SnPt2S6 (space group P-31m), nanosheet, 1 layer thick by PBE+D3(BJ) => cleavage energy Ecl 0.4 J/m^2
W4As3Te2I3 (space group Pm), nanosheet, 1 layer thick by PBE+D3(BJ) => cleavage energy Ecl 0.6 J/m^2
FeSe (space group P4/nmm), nanosheet, 3-layer stack by rev-vdW-DF2 (remark: doubtful) => cleavage energy Ecl 0.4 J/m^2
TaIrTe4 (space group Pmn21), sheet, 1 layer by r2SCAN+D3(BJ) => cleavage energy Ecl 0.4 J/m^2